DFT results

Cs2U3S8 in #12 by r2SCAN+rVV10 shifted to the HSE06 gap -> calculated absorption threshold measured from the band-gap energy 0.00 eV, direct optical absorption onset E_onset at 10 μm⁻¹ 0.53 eV, 589 nm absorption coefficient due to k-conserving transitions 1.6 per μm, theoretical maximum power conversion efficiency of a 0.5 μm thick solar cell from direct absorption 11.1 %
Li2HgI4 in #121 by r2SCAN shifted to the HSE06 gap with spin–orbit coupling -> calculated absorption threshold measured from the band-gap energy 0.02 eV, direct optical absorption onset E_onset at 10 μm⁻¹ 3.25 eV, 589 nm absorption coefficient due to k-conserving transitions 0.00 per μm, theoretical maximum power conversion efficiency of a 0.5 μm thick solar cell from direct absorption 7.7 %